compound & symmetry & theory & result \\
\hline
In4HfGeSi2O14 & Cm & r2SCAN & unit cell volume 571.3 Å³; number of formula units Z 2 \\
Sr2RhZn & R3m & r²SCAN+rVV10+SOC & unit cell volume (hexagonal axes, Z = 3) 382.2 Å³ \\
Ge2HI & P3m1 & r²SCAN+rVV10 & unit cell volume 99.96 Å³; number of atoms in the cell 4; volume per atom 24.99 Å³ \\
La$_{3}$SiN$_{3}$Se$_{2}$ & #148 & r2SCAN & unit cell volume (hexagonal axes) 3394 Å³; number of formula units Z 18 \\
KCu$_{4}$Br$_{5}$ & #82 & r²SCAN+rVV10 & unit cell volume (20 atoms) 507.2 Å³ \\
MgZnAl & #74 & PET-OMAD-S (machine-learned potential) & unit cell volume 205.7 Å³; number of atoms in the cell 12 \\
Zr3TiN4 & I4/mmm & MACE-MPA-0 (machine-learned potential) & volume of the unit cell 187.0 Å³; number of atoms in the cell 16; volume per atom 11.69 Å³ \\
ZnScAsSe & #160 & HSE06 & cell volume (hexagonal axes, Z = 3) 311.8 Å³; volume per atom 25.98 Å³ \\
Ni$_{2}$TiAl & #225 & rev-vdW-DF2 & unit-cell volume (Z = 4) 201.8 Å³ \\
YScCu$_{2}$Ge$_{2}$ & #156 & PBEsol & volume of the unit cell (Z = 1) 102.5 Å³ \\
Si$_{2}$N$_{2}$O & #36 & PET-OMat-S (machine-learned potential) & conventional cell volume (Z = 4) 243.1 Å³ \\
NaZnAs & #194 & mBEEF & unit cell volume 130.5 Å³; number of formula units Z 2 \\
Mn$_{5}$Fe$_{5}$Si$_{6}$ & #38 & r2SCAN & volume of the unit cell 384.3 Å³; number of atoms in the cell 32; volume per atom 12.01 Å³ \\
CdZnSSe & #156 & WC & unit-cell volume (4 atoms) 95.26 Å³ \\
CaCl2-type CaBr$_{2}$ & #58 & BLYP & unit cell volume (Z = 2) 216.5 Å³ \\
Ir$_{2}$Pd & #139 & SCAN & conventional cell volume (Z = 2) 84.04 Å³ \\
BeSbF$_{5}$ & #164 & r²SCAN+rVV10 & unit-cell volume 220.4 Å³; number of atoms in the cell 14 \\
Pd$_{2}$PtNiSi$_{4}$ & #6 & r2SCAN & cell volume V (8 atoms) 113.5 Å³ \\
NaCaBi & #62 & HSE06+D3 & volume of the unit cell 339.8 Å³; number of formula units Z 4 \\
GdZn$_{3}$N$_{16}$H$_{32}$SeCl$_{7}$ & #6 & r²SCAN+rVV10 & unit cell volume 592.8 Å³; number of atoms in the cell 60; volume per atom 9.880 Å³ \\
LiTlBr$_{2}$ & #63 & PBEsol & unit cell volume (Z = 4) 458.4 Å³ \\
TiMoPt$_{2}$ & #129 & r2SCAN & conventional cell volume (Z = 2) 123.9 Å³; volume per atom 15.49 Å³ \\
Bi$_{4}$Te$_{5}$S & #166 & r²SCAN+rVV10 & cell volume (hexagonal axes) 1008 Å³; number of formula units Z 3 \\
SO$_{2}$ & #41 & r²SCAN+rVV10 & volume of the conventional unit cell 198.1 Å³; number of atoms in the cell 12 \\
simple hexagonal Si & P6/mmm & r²SCAN+rVV10 & volume of the unit cell (1 atom) 14.87 Å³ \\
Ca$_{2}$AsI & #166 & PBEsol & unit cell volume (hexagonal axes) 357.5 Å³; number of atoms in the cell 12 \\
Si$_{3}$B$_{3}$O$_{9}$N & #188 & r2SCAN & unit cell volume (Z = 2) 359.4 Å³ \\
In$_{4}$PBi$_{3}$ & #215 & r2SCAN & unit cell volume (Z = 1) 279.6 Å³; volume per atom 34.96 Å³ \\
CdHgS$_{2}$ & #160 & PBEsol & unit cell volume (hexagonal axes) 301.6 Å³; number of formula units Z 3 \\
Bi$_{2}$O$_{2}$S & #58 & PBEsol & volume of the unit cell (Z = 2) 173.8 Å³ \\
cubic perovskite RbCrF$_{3}$ & - & r2SCAN & cell volume V 73.25 Å³; number of atoms in the cell 5 \\
Sr4O(PO4)2 & I-42m & r2SCAN & unit-cell volume 463.5 Å³; number of atoms in the cell 30 \\